Q: What does r2SCANh give for Li3TlO2 (space group P4/nmm)?
A: The net moment per formula unit is 0.00 μB.

Task: estimate the r2SCAN+rVV10 result for BaPdGe (space group P213).
Answer: magnetic moment per formula unit 0.00 μB

Q: What does LDA give for Co5Al4Ge (space group P4/mmm) (remark: other calculations of this phase find no net moment)?
A: The net magnetic moment is 1.19 μB/formula unit.

Task: estimate the r2SCAN+rVV10 result for Rb4Gd2MgHfO8 (space group Cmcm).
Answer: magnetic moment 0.00 μB per formula unit

Task: estimate the r2SCAN+U result for Li3MnNb3O7 (space group P3m1).
Answer: magnetic moment 0.00 μB per formula unit

Task: estimate the r2SCAN result for PbGe2F10 (space group P-1).
Answer: net magnetic moment 0.00 μB per formula unit

Task: estimate the r2SCAN result for Pr3InC (space group Pm-3m) (remark: 4f moments left out).
Answer: total spin moment per formula unit 0.00 μB

Q: What does r2SCAN give for AlTi15O32 (space group Cmmm)?
A: The total spin moment per formula unit is 0.00 μB.

Q: What does r2SCAN give for Ta5Ni21Pt5Te10 (space group I4)?
A: The magnetic moment is 0.00 μB per formula unit.

Q: What does r2SCAN give for LiMn2SbO6 (space group R3)?
A: The total magnetic moment per formula unit is 0.00 μB.

Q: What does HSEsol give for KSnSb (space group P63mc)?
A: The magnetic moment is 0.00 μB per formula unit.

Q: What does r2SCANh give for V2SiO5 (space group Fddd)?
A: The magnetic moment is 0.00 μB/formula unit.

Q: What does r2SCAN+rVV10 give for CdSiSb2 (space group I-42d)?
A: The magnetic moment is 0.00 μB/formula unit.

Task: estimate the r2SCAN+rVV10 result for V2OsBeP2 (space group P-4m2).
Answer: net magnetic moment 0.00 μB/formula unit

Q: What does r2SCAN+rVV10 give for L12 CrPd3 (remark: not the ground state)?
A: The magnetic moment is 3.12 μB per formula unit.

Q: What does r2SCAN+rVV10 give for InGaSe3 (space group Cc)?
A: The total spin moment is 0.00 μB/formula unit.

Q: What does PBE give for CoAsP (space group Pbca)?
A: The magnetic moment is 0.00 μB per formula unit.

Task: estimate the r2SCAN+rVV10 result for Pb2HgO2I2 (space group C2/m).
Answer: M_tot 0.00 μB per formula unit

Task: estimate the rSCAN result for MnNi6In (space group P4/mmm).
Answer: total spin moment per formula unit 6.43 μB

Q: What does HSE06 give for orthorhombic Sr2Ge (space group Pnma)?
A: The total spin moment is 0.00 μB/formula unit.

Q: What does HSE06 give for AuAlTe2 (space group Pna21)?
A: The net moment is 0.00 μB/formula unit.

Task: estimate the PBE result for Ca2Ir2Ge (space group Immm).
Answer: net moment per formula unit 0.00 μB

Q: What does r2SCAN give for FeCoRhGa (space group F-43m)?
A: The total spin moment is 5.0 μB per formula unit.

Q: What does r2SCAN give for Nb4NiSi (space group P4/mcc)?
A: The net moment m per formula unit is 0.00 μ_B.

Q: What does PBE0 give for Mo2S3 (space group P21/m)?
A: The magnetic moment per formula unit is 0.38 μB.

Task: estimate the r2SCAN result for Sc2Ru3Si (space group P63/mmc) (remark: the magnetic order is undecided).
Answer: magnetic moment 1.82 μB/formula unit

Task: estimate the r2SCAN+U result for CaMn2F6 (space group Immm).
Answer: net moment per formula unit 0.00 μB

Task: estimate the WC result for ε-Fe3Ge.
Answer: total magnetic moment per formula unit 6.44 μB

Task: estimate the r2SCAN0 result for Ba35MgO36 (space group P3m1).
Answer: net magnetic moment 0.00 μB per formula unit

Q: What does r2SCAN+rVV10 give for Li6OF4 (space group R-3m)?
A: The M_tot is 0.00 μB per formula unit.

Q: What does PBE+U give for BaSr2Mn2O5 (space group Immm) (remark: another spin order may be lower)?
A: The net moment m per formula unit is 9.05 μ_B.

Task: estimate the r2SCAN result for Fe4SnC2Se (space group P-6m2) (remark: another spin order may be lower).
Answer: total magnetic moment per formula unit 6.17 μB